Simulation summary

We ran r2SCAN on Ba2Bi2O2Te3 (space group C2/m) and found that its volume of the conventional unit cell (Z = 2) is 553.4 Å³ and its volume per atom is 30.75 Å³. When Pb2SnSe3 (space group Pmmn) is calculated with PBEsol, the unit cell volume is 330.9 Å³, the number of atoms in the cell is 12 and the volume per atom is 27.58 Å³. We ran PBEsol on Rh5AgP (space group P4/mmm) and found that its unit cell volume (7 atoms) is 99.76 Å³. We ran SOGGA on Nb (space group Cccm) and found that its unit-cell volume is 213.2 Å³, its number of atoms in the cell is 12 and its volume per atom is 17.77 Å³. When ZnIn2Se4 (space group I-4) is calculated with PBE, the cell volume V is 397.3 Å³ and the number of formula units Z is 2. We ran LDA on SnGeSb4Te5S3 (space group Cm) and found that its volume of the unit cell (28 atoms) is 782.3 Å³. When Fe2Co3Ir4 (space group C2/m) is calculated with r2SCAN, the unit cell volume (Z = 2) is 230.9 Å³ and the volume per atom is 12.83 Å³. We ran PBE on MgLaYO4 (space group I4mm) and found that its volume of the conventional unit cell (14 atoms) is 182.5 Å³.